First-principles data

Task: estimate the HSE06 hybrid DFT result for CaEuFeO6Sb (space group #6).
Answer: theoretical band gap Eg 0.0 eV

Q: What does r2SCAN with HSE06 band edges give for a N-for-Se substitution in BaCuFSe (space group #129) (at the chemical potential limit most favorable to the defect)?
A: The E_form at the VBM (q = -1) is 4.92 eV.